Calculations on Ba₄Mn₃O₁₀ (Cmce) with r2SCAN+U yield a m_h* along a of 3.6 mₑ, an effective mass of holes in the c direction of 34 mₑ and a b-axis hole effective mass of 34 mₑ.
With r2SCAN+rVV10, we obtain for NaAsBr₄ (C2/c) a b-axis hole effective mass of 1.1 mₑ, an effective mass of holes at 14° to the c-axis of 1.7 mₑ and a m* of holes at 14° from the normal to (100) of 5.6 mₑ.
With r2SCAN, we obtain for Li₂Ga₃SbO₈ (R3̄m) an effective hole mass parallel to the ab plane of 2.9 mₑ and an effective mass of holes in the c direction of 18 mₑ.
Calculations on Li₂ScGaCl₆ (R3) with r2SCAN yield an effective hole mass parallel to the ab plane of 3.8 mₑ and an effective mass of holes in the c direction of 6.5 mₑ.
With r2SCAN+rVV10, we obtain for HgUCl₄ (C2/c) an effective mass of holes in the c direction of 0.49 mₑ, a hole effective mass perpendicular to the bc plane of 17 mₑ and a b-axis hole effective mass of 27 mₑ.
With r2SCAN+rVV10, we obtain for K₂AgAuCl₆ (C2/m) a hole effective mass at 14° from the normal to the ab plane of 0.46 mₑ, a b-axis hole effective mass of 0.64 mₑ and a hole eff. mass (14° from a) of 2.0 mₑ.
Calculations on TlHgPF₆ (Cm) with r2SCAN+rVV10 yield a m* of holes at 3° from the normal to (100) of 0.41 mₑ, a b-axis hole effective mass of 0.72 mₑ and an effective mass of holes at 3° to the c-axis of 5.2 mₑ.
With r2SCAN, we obtain for Ca2HfS4 (Cmmm) an effective mass of holes in the c direction of 0.34 mₑ, a b-axis hole effective mass of 1.4 mₑ and a m_h* along a of 1.6 mₑ.